Calculated properties

Q: What does r²SCAN give for wurtzite ZnSe in P63mc?
A: The mean linear thermal expansion at 300 K is 8.1 ppm/K, the mean linear thermal expansion from 300 to 1000 K is 8.6 ppm/K, the fully quasi harmonic thermal expansion at 300 K is 8.4 ppm/K, the mean Gruneisen parameter at 300 K is 0.90, the thermal pressure at 300 K is 1.5 MPa/K and the zero point swelling is 0.41 % of volume.
Experimentally, ZnSe (F-43m) has a linear thermal expansion coefficient of 7.6 10⁻⁶/K (300 K). Experimentally, ZnSe (zincblende, F-43m) has a Grüneisen parameter of 0 (low-temperature limit, from thermal expansion).

Task: estimate the r²SCAN+rVV10 shifted to the HSE06 gap result for Ac2 K3 Nd1 Se6 in #12.
Answer: refractive index at long wavelengths 2.21, electronic permittivity 4.89, refractive index at 589 nm 2.34, birefringence at long wavelengths 0.115, birefringence at 589 nm 0.151 and Abbe number 12

Q: What does r²SCAN+U give for a neutral Mn vacancy (V_Mn) in La2 Mg1 Mn1 O6 in #148 (Mn-rich conditions)?
A: The change of net moment is 3 μB.

Task: estimate the AM05 result for La2FeRuGe2 in P-4m2 (1 + 1 superlattice).
Answer: density of states within about 0.4 eV of the Fermi level 0.839 states/eV per atom

Q: What does r²SCAN give for As1 La2 Pd3 in #69?
A: The colour CIELAB (L*) is 74, the colour CIELAB (a*) is 0.00, the colour CIELAB (b*) is 1 and the colour CIELAB (C*) is 1.

Task: estimate the r²SCAN result for Er1 Ni1 Si2 in #63.
Answer: mean interband ε2 from 800 to 2500 nm 21

Task: estimate the r²SCAN result for Au2 La5 Pt5 in #12.
Answer: interband ε2 (3 eV) 13 and interband ε2 (5 eV) 8.1

Task: estimate the LDA result for Mo2 Nb1 O8 in #164 (remark: doubtful: it includes the strain energy of another functional's geometry).
Answer: formation energy -2.46 eV/atom

Task: estimate the r²SCAN + spin-orbit coupling result for Rb2 S3 Sn1 in #12.
Answer: r2SCAN gap with the coupling 2.84 eV

Task: estimate the r²SCAN result for Mn1 Pd3 Pt3 in #148.
Answer: electrons per atom (filled shells, Mn 3d) 5.4, band centre from the Fermi level (filled shells, Mn 3d) -2.88 eV, electrons per atom (filled shells, Pd 4d) 9.3, band centre from the Fermi level (filled shells, Pd 4d) -2.69 eV, electrons per atom (filled shells, Pt 5d) 9.0 and band centre from the Fermi level (filled shells, Pt 5d) -3.16 eV

Q: What does r²SCAN give for Ga1 Mg1 Pt1 in #189?
A: The elastic constant (C11) is 157 GPa, the elastic constant (C12) is 99.5 GPa, the elastic constant (C13) is 109 GPa, the elastic constant (C33) is 109 GPa and the elastic constant (C44) is 55.7 GPa.

Task: estimate the HSE06+D3(BJ) result for H3 I3 S3 Ti1 Zr2 in #8 (lattice fixed to that of Zr₂TiS₃H₃Br₃).
Answer: lowest optical phonon at the zone centre (negative if imaginary) 125.4 cm⁻¹